Crystal & Symmetry & Theory & Remark & Result \\
\hline
rhombohedral KCsS & R3̄m, no. 166 & MACE-MPA-0 (machine-learned potential) & - & unit cell volume (hexagonal axes, Z = 6) 736.4 Å³; volume per atom 40.91 Å³ \\
CsK4CuO2Se & P4/mmm & MACE-MPA-0 (machine-learned potential) & - & unit cell volume (Z = 1) 267.5 Å³ \\
tetragonal BaCeO₄ & P4₂/mmc, no. 131 & DFT (r2SCAN) & - & unit cell volume 185.6 Å³; number of atoms in the cell 12; volume per atom 15.47 Å³ \\
monoclinic AlBSbAs & Pm, no. 6 & DFT-PBEsol & - & unit cell volume (16 atoms) 330.4 Å³; volume per atom 20.65 Å³ \\
monoclinic BiSbSTeSe & Cm, no. 8 & PET-OMat-S+D3(BJ) (machine-learned potential) & - & unit cell volume (Z = 4) 571.7 Å³ \\
cubic TlPt₄Sr & F4̄3m, no. 216 & DFT (r2SCAN) & - & unit cell volume (Z = 4) 461.5 Å³; volume per atom 19.23 Å³ \\
monoclinic ordered Zr₀.₅Ti₀.₅O₂ & Cm, no. 8 & DFT-PBEsol & - & unit cell volume 318.0 Å³; number of atoms in the cell 24 \\
monoclinic Np₂PaK₂S₆ & C2/m, no. 12 & r²SCAN+rVV10 & - & unit cell volume (22 atoms) 642.2 Å³ \\
gray arsenic & R3̄m, no. 166 & rVV10 & - & unit cell volume (hexagonal axes) 143.0 Å³; number of atoms in the cell 6 \\
tetragonal Cs₂SbOF₅ & I4mm, no. 107 & SevenNet-0 (machine-learned potential) & - & unit cell volume (Z = 2) 419.3 Å³ \\
α-PbO2-type SnO2 & Pbcn & SevenNet-0+D3(BJ) (machine-learned potential) & - & unit cell volume 146.0 Å³; number of formula units Z 4; volume per atom 12.17 Å³ \\
monoclinic Zn₃Mg₃S₂Se₄ & Cm, no. 8 & PET-MAD-S 1.6 (machine-learned potential) & - & unit cell volume (24 atoms) 559.2 Å³ \\
orthorhombic ZrRbSF₃ & Pmma, no. 51 & r²SCAN+rVV10 & - & unit cell volume 221.2 Å³; number of formula units Z 2 \\
cubic PtMg₂Li & Fm3̄m, no. 225 & PET-OMAD-S (machine-learned potential) & - & unit cell volume (16 atoms) 257.4 Å³ \\
orthorhombic Pd₂YSi & Pnma, no. 62 & DFT (r2SCAN) & - & unit cell volume 280.3 Å³; number of formula units Z 4 \\
trigonal BiMgTlI₆ & P312, no. 149 & DFT (r2SCAN) & - & unit cell volume (Z = 1) 394.6 Å³ \\
rhombohedral Ga₇P₅As₂ & R3m, no. 160 & PET-MAD-S 1.6 (machine-learned potential) & - & unit cell volume (hexagonal axes, 42 atoms) 878.8 Å³ \\
trigonal ZnCdS₂ & P3m1, no. 156 & DFT (LDA) & - & unit cell volume 85.65 Å³; number of formula units Z 1 \\
tetragonal scheelite BiVO4 & I41/a & r²SCAN+rVV10 & - & unit cell volume (24 atoms) 301.7 Å³; volume per atom 12.57 Å³ \\
orthorhombic Au₃Ta & Pmmn, no. 59 & r²SCAN+rVV10 & - & unit cell volume 136.1 Å³; number of formula units Z 2 \\
CsKAgF5 & Pmmm & HSE12s & doubtful: it relaxed to a cell whose proportions differ from the given one's by over 8% & unit cell volume 166.7 Å³; number of atoms in the cell 8 \\
monoclinic SnGeSi₄N₈ & Pm, no. 6 & DFT-PBE & - & unit cell volume 167.0 Å³; number of formula units Z 1 \\
orthorhombic V₂WTaP₄ & Fmm2, no. 42 & hybrid DFT (HSE06) & - & unit cell volume 445.3 Å³; number of formula units Z 4 \\
ScMg2Rh3 & P-3m1 & DFT (r2SCAN) & - & unit cell volume (Z = 1) 91.68 Å³; volume per atom 15.28 Å³ \\